Q: What does r2SCAN+rVV10 give for monoclinic HgAu2Cl8 in C2/c, No. 15?
A: The Au–Cl nearest-neighbor distance is 2.28 angstrom and the Hg–Cl nearest-neighbor distance is 2.67 angstrom.

Q: What does r2SCAN+rVV10 give for orthorhombic SbOF3 in Immm, No. 71?
A: The Sb–F nearest-neighbor distance is 1.87 angstrom and the Sb–O nearest-neighbor distance is 1.87 angstrom.

Task: estimate the r2SCAN result for HoOCl in P4/nmm.
Answer: Ho–O nearest-neighbor distance 2.22 angstrom and Ho–Cl nearest-neighbor distance 3.04 angstrom

Task: estimate the r2SCAN result for PdPt14Zn in Amm2.
Answer: first-neighbor distance r(Pt–Pt) 2.73 angstrom, Pt–Zn nearest-neighbor distance 2.74 angstrom and Pd–Zn nearest-neighbor distance 2.75 angstrom

Task: estimate the r2SCAN result for monoclinic ScHf2Fe4Si4 in C2/m, No. 12.
Answer: Fe–Si nearest-neighbor distance 2.31 angstrom, Hf–Si nearest-neighbor distance 2.76 angstrom and Sc–Si nearest-neighbor distance 2.79 angstrom

Q: What does r2SCAN+rVV10 give for orthorhombic Ba2CdNpS5 in Cmc21, No. 36?
A: The Cd–S nearest-neighbor distance is 2.44 angstrom, the Np–S nearest-neighbor distance is 2.63 angstrom and the Ba–S nearest-neighbor distance is 3.08 angstrom.

Q: What does r2SCAN+U give for monoclinic CoAsO2Cl in P21/m, No. 11?
A: The As–O nearest-neighbor distance is 1.82 angstrom, the Co–O nearest-neighbor distance is 2.14 angstrom and the Co–Cl nearest-neighbor distance is 2.39 angstrom.

Task: estimate the r2SCAN+rVV10 result for monoclinic Cs2CeNp2Se6 in C2/m, No. 12.
Answer: Ce–Se nearest-neighbor distance 2.90 angstrom, Np–Se nearest-neighbor distance 2.91 angstrom and Cs–Se nearest-neighbor distance 3.62 angstrom